Simulation summary

r2SCAN with HSE06 band edges run on MgAu on 4H-SiC(000-1) (remark: this method failed its lab check) finished: electron barrier height = 1.94 eV, hole barrier height = 1.19 eV
r2SCAN + SOC run on KMgP3O9 [R3] finished: spin splitting ΔEVB = 5 meV, conduction-band spin splitting = 0.00 meV